| formula | space group | case | theory | result |
|---|---|---|---|---|
| ordered HfSe0.5S1.5 | P-3m1, No. 164 | - | HSE06 + spin-orbit coupling | undoped electrical conductivity over relaxation time along the a axis at 900 K 0.0014 ×10¹⁸ per Ω m s; σc/τ (undoped, 900 K) 0.00083 ×10¹⁸ per Ω m s |
| SrV4O10(001) | P-1, No. 2 | outermost layer O, subsurface 2 O, 2 O, O and 4 V, from the bulk band edges | r2SCAN+U | surface ionization potential 5.9 eV |
| Ti8In2C3N3 | P-3m1, No. 164 | - | r²SCAN | principal EFG component Vzz at the In site -21.8 ×10²¹ V/m²; In quadrupolar asymmetry parameter ηQ 0.00; absolute value of the nuclear quadrupole coupling constant of indium 407 MHz; highest nuclear quadrupole resonance frequency of indium 67.9 MHz |
| berndtite (SnS2) | P-3m1, No. 164 | substitutional Sb on the Sn site | r2SCAN+rVV10 with HSE06 band edges | PL band width W(300 K) for hole capture by the 0 state 0.36 eV |